With DFT (r2SCAN), we obtain for UOsGa5 (P4/mmm) a net moment of 0.00 μB/formula unit.

With DFT (r2SCAN), we obtain for Ti₂Zn₃Si (Cmcm, #63) a net moment of 0.00 μB/formula unit.

With DFT (PBEsol), we obtain for TiCoRhAl (I4̄m2, #119) (remark: another spin order may be lower) a net moment of 0.82 μB/formula unit.

With DFT (r2SCAN), we obtain for MgZr₄Au₅ (P4/mmm, #123) a net moment of 0.03 μB/formula unit.

Calculations on Na₅Sr₆Mg₇ (P3̄m1, #164) with DFT (r2SCAN) yield a net moment of 0.00 μB/formula unit.

With hybrid DFT (HSE06), we obtain for Zn₂ScGaO₅ (R3m, #160) a net moment of 0.00 μB/formula unit.

With DFT (r2SCAN), we obtain for HgI₄ (P4̄m2, #115) a net moment of 0.00 μB/formula unit.

With DFT (r2SCAN), we obtain for K₄TlVMo₂O₁₂ (P1̄, #2) a net moment of 0.00 μB/formula unit.

With PBE+U, we obtain for La₃FeWO₉ (P6₃, #173) a net moment of 0.00 μB/formula unit.

With r2SCAN+rVV10, we obtain for ZrO2 (P-3m1) a net moment of 0.00 μB/formula unit.

With DFT (PBEsol), we obtain for HfVZrCrN4 (Pmm2) (remark: another spin order may be lower) a net moment of 3.50 μB/formula unit.

With r2SCAN+rVV10, we obtain for tin(IV) selenide (Fdd2, #43) a net moment of 0.00 μB/formula unit.

Calculations on Y₆Sc₃C₂N₆ (P3̄1m, #162) with r2SCAN+rVV10 (remark: the magnetic order is undecided) yield a net moment of 1.01 μB/formula unit.

Calculations on Hf₅Co₉As₇ (Amm2, #38) with DFT (PBE) (remark: another spin order may be lower) yield a net moment of 7.71 μB/formula unit.

Calculations on V2O5 (Cm) with r2SCAN+U+rVV10 yield a net moment of 0.00 μB/formula unit.

Calculations on LiMn₂O₃ (C2/c, #15) with DFT (PBEsol) (remark: not the ground state) yield a net moment of 7.99 μB/formula unit.

With r2SCAN+rVV10, we obtain for Sc2OsZn (P4/mmm) a net moment of 0.00 μB/formula unit.

Calculations on Ba₃CaRu₂O₉ (P6₃/mmc, #194) with DFT (r2SCAN) yield a net moment of 0.00 μB/formula unit.

Calculations on dimanganese phosphide (P4/nmm, #129) with TASK (remark: not the ground state) yield a net moment of 5.82 μB/formula unit.

With DFT (PBE), we obtain for LaMn₄C₄ (P4₂/n, #86) (remark: another spin order may be lower) a net moment of 0.91 μB/formula unit.

Calculations on half-Heusler lithium zinc phosphide with LAK yield a net moment of 0.00 μB/formula unit.

With DFT (r2SCAN), we obtain for BaEuAu₂ (Pmn2₁, #31) a net moment of 0.00 μB/formula unit.

Calculations on mercury(II) sulfate (C2/c, #15) with r2SCANh yield a net moment of 0.00 μB/formula unit.

With r2SCAN+rVV10, we obtain for NiTa₄Te₄ (Ibam, #72) (remark: the magnetic order is undecided) a net moment of 0.00 μB/formula unit.